When orthorhombic CoFe in Amm2 is calculated with PBE, the unit cell volume is 136.9 Å³ and the number of atoms in the cell is 12.
We ran r2SCAN on La2PtP2 in P63/mmc and found that its unit cell volume (10 atoms) is 237.8 Å³.
We ran PET-OMAD-S (machine-learned potential) on orthorhombic La3In2 in Immm and found that its volume of the unit cell (Z = 2) is 301.9 Å³.
When cubic Ce6Mg23Si in Fm-3m is calculated with r2SCAN, the unit cell volume is 3096 Å³ and the number of formula units Z is 4.
When orthorhombic In3GaAs2Sb2 in Pmm2 is calculated with PBEsol, the cell volume (8 atoms) is 238.5 Å³ and the volume per atom is 29.81 Å³.
When orthorhombic ZrO2 in Pca2_1 is calculated with PBEsol, the cell volume (Z = 4) is 134.8 Å³.
We ran r2SCAN on LuTiGe in I4/mmm and found that its unit cell volume (Z = 4) is 240.0 Å³ and its volume per atom is 20.00 Å³.
We ran r2SCAN on monoclinic Na2Ge3P3 in C2/m and found that its cell volume is 723.2 Å³, its number of formula units Z is 4 and its volume per atom is 22.60 Å³.
We ran PBEsol on cubic MgNbOsAl in F-43m and found that its cell volume V is 245.4 Å³ and its number of atoms in the cell is 16.
When orthorhombic Zn2Cd3S2Te3 in Imm2 is calculated with PBEsol, the cell volume (20 atoms) is 551.3 Å³.
We ran MACE-MPA-0 (machine-learned potential) on rhombohedral Ta2GaC in R3m and found that its cell volume (hexagonal axes, 12 atoms) is 172.7 Å³ and its volume per atom is 14.39 Å³.
When rhombohedral Ru2PtNiSi8 in R3m is calculated with SevenNet-l3i5 (machine-learned potential), the conventional cell volume (hexagonal axes, 36 atoms) is 533.3 Å³.
When cubic K2ZrTeO6 in Fm-3m is calculated with PBEsol, the conventional cell volume is 520.1 Å³ and the number of atoms in the cell is 40.
We ran optB88-vdW on Ti2Ta in P3m1 and found that its volume of the unit cell is 207.4 Å³, its number of formula units Z is 4 and its volume per atom is 17.28 Å³.
We ran PET-MAD-S 1.6 (machine-learned potential) on InGa4P4Sb in R3m and found that its unit cell volume (hexagonal axes) is 687.0 Å³ and its number of formula units Z is 3.
We ran PBE on alpha-Bi and found that its unit cell volume (hexagonal axes) is 221.0 Å³, its number of atoms in the cell is 6 and its volume per atom is 36.84 Å³.
When rhombohedral Li3Ir3SnC in R3 is calculated with r2SCAN, the unit-cell volume (hexagonal axes, Z = 3) is 349.4 Å³.
We ran PBE on tetragonal Ba2FeNbO6 in P4/mmm (remark: not the ground state) and found that its unit cell volume (10 atoms) is 137.1 Å³ and its volume per atom is 13.71 Å³.
We ran rigid-ion Morse (force field) on monoclinic Ti3GeO8 in Cm (remark: doubtful: it relaxed to a cell whose proportions differ from the given one's by over 8%) and found that its conventional cell volume (24 atoms) is 285.2 Å³.
When rhombohedral CdY2SiO6 in R-3 is calculated with SevenNet-l3i5 (machine-learned potential), the conventional cell volume (hexagonal axes) is 365.0 Å³ and the number of formula units Z is 3.
When trigonal TiSn3S7Te in P3m1 is calculated with rev-vdW-DF2, the volume of the conventional unit cell (12 atoms) is 277.5 Å³ and the volume per atom is 23.12 Å³.
When tetragonal Ba4ThHf3O12 in P4/mnc is calculated with HSE06, the unit cell volume is 619.2 Å³ and the number of atoms in the cell is 40.
We ran PBEsol on delafossite YCuO2 in R-3m (remark: doubtful: it relaxed to a cell whose proportions differ from the given one's by over 8%) and found that its volume of the unit cell (hexagonal axes, 12 atoms) is 180.6 Å³.
When tetragonal Sr2Pd4SnSb3 in P-4m2 is calculated with r2SCAN, the unit cell volume (10 atoms) is 233.0 Å³ and the volume per atom is 23.30 Å³.